1. Ru₂K₅CsO₉ (space group Pnma): r2SCAN shifted to the HSE06 gap n_a(589 nm) 2.05, refractive index at 589 nm for light polarized along b 1.90, refractive index at 589 nm for light polarized along c 2.16
2. Rb2Li3Cl5 (space group Immm): r2SCAN shifted to the HSE06 gap n_a(589 nm) 1.61, refractive index at 589 nm for light polarized along b 1.62, refractive index at 589 nm for light polarized along c 1.61
3. Ce2SF4 (space group R-3m): r2SCAN+U shifted to the HSE06 gap refractive index perpendicular to the c axis at 589 nm 1.90, refractive index at 589 nm for light polarized along c 1.89
4. Cs₂B₁₂I₁₂ (space group R3̄): r2SCAN+rVV10 shifted to the HSE06 gap refractive index perpendicular to the c axis at 589 nm 2.02, refractive index at 589 nm for light polarized along c 2.01
5. YCaKBr₆ (space group P3̄1c): r2SCAN+rVV10 shifted to the HSE06 gap refractive index perpendicular to the c axis at 589 nm 1.77, refractive index at 589 nm for light polarized along c 1.76
6. LiScC₂N₄ (space group Pbcn): r2SCAN shifted to the HSE06 gap n_a(589 nm) 2.62, refractive index at 589 nm for light polarized along b 1.79, refractive index at 589 nm for light polarized along c 1.81
7. FeBi₂NaO₆ (space group R3): r2SCAN+U shifted to the HSE06 gap refractive index perpendicular to the c axis at 589 nm 2.77, refractive index at 589 nm for light polarized along c 2.58
8. UI2Cl (space group Cmcm): r2SCAN+rVV10 shifted to the HSE06 gap n_a(589 nm) 1.55, refractive index at 589 nm for light polarized along b 2.11, refractive index at 589 nm for light polarized along c 2.41
9. ZrAg₃Cl₇ (space group Cm): r2SCAN+rVV10 shifted to the HSE06 gap refractive index at 589 nm for light polarized along b 1.97, n_a(589 nm) 1.99, refractive index along c* at a wavelength of 589 nm 1.99
10. NiTlTeO₆ (space group P4₂nm): r2SCAN+U shifted to the HSE06 gap refractive index perpendicular to the c axis at 589 nm 1.48, refractive index at 589 nm for light polarized along c 2.17
11. ZnInF4 (space group P1): r2SCAN shifted to the HSE06 gap principal refractive index at 589 nm (axis inclined 25° to c) 1.72, principal refractive index at 589 nm (42° from a) 1.75, real part of the refractive index at 589 nm with the electric field 46° off the b axis 1.95
12. SrMg2O3 (space group Immm): r2SCAN shifted to the HSE06 gap n_a(589 nm) 1.81, refractive index at 589 nm for light polarized along b 1.76, refractive index at 589 nm for light polarized along c 1.80
13. Sr3Mg2Cu2Sb4 (space group P-3m1): r2SCAN+rVV10 shifted to the HSE06 gap refractive index perpendicular to the c axis at 589 nm 4.05, refractive index at 589 nm for light polarized along c 3.64
14. UBa₂Rb₃Se₆ (space group C2/m): r2SCAN+rVV10 shifted to the HSE06 gap refractive index along c* at a wavelength of 589 nm 2.30, refractive index at 589 nm for light polarized along b 2.41, n_a(589 nm) 2.41
15. FeP2O7 (space group Cc): r2SCAN+U shifted to the HSE06 gap principal refractive index at 589 nm (19° from a) 1.74, principal refractive index at 589 nm (axis inclined 37° to c) 2.19, refractive index at 589 nm for light polarized along b 2.66
16. C24H22O12P4Rb2 (space group P-1): r2SCAN+rVV10 shifted to the HSE06 gap real part of the refractive index at 589 nm with the electric field 6° off the b axis 1.66, principal refractive index at 589 nm (21° from a) 1.80, principal refractive index at 589 nm (axis inclined 24° to c) 2.12
17. Rb₃N₂F₉ (space group P321): r2SCAN+rVV10 shifted to the HSE06 gap refractive index perpendicular to the c axis at 589 nm 1.41, refractive index at 589 nm for light polarized along c 1.35
18. ThSr₃S₇ (space group Imm2): r2SCAN+rVV10 shifted to the HSE06 gap n_a(589 nm) 2.38, refractive index at 589 nm for light polarized along b 2.39, refractive index at 589 nm for light polarized along c 2.29
19. ZrICl₂ (space group Cmcm): r2SCAN+rVV10 shifted to the HSE06 gap n_a(589 nm) 1.96, refractive index at 589 nm for light polarized along b 2.23, refractive index at 589 nm for light polarized along c 0.26
20. FeHgBr₄ (space group P4̄2c): r2SCAN+U+rVV10 shifted to the HSE06 gap refractive index perpendicular to the c axis at 589 nm 2.13, refractive index at 589 nm for light polarized along c 2.12
21. CaLa2GeO6 (space group R-3): r2SCAN shifted to the HSE06 gap refractive index perpendicular to the c axis at 589 nm 2.02, refractive index at 589 nm for light polarized along c 1.96
22. CsRbFe2Se4 (space group C2): r2SCAN+rVV10 shifted to the HSE06 gap refractive index at 589 nm for light polarized along b 2.48, n(589 nm) nearly ⊥ bc 2.55, principal refractive index at 589 nm (axis inclined 7° to c) 2.90
23. SnInBr₃ (space group R3̄): r2SCAN+rVV10 shifted to the HSE06 gap refractive index perpendicular to the c axis at 589 nm 2.43, refractive index at 589 nm for light polarized along c 2.53
24. MgCeNaBr₆ (space group P3̄1c): r2SCAN+U shifted to the HSE06 gap refractive index perpendicular to the c axis at 589 nm 1.72, refractive index at 589 nm for light polarized along c 1.69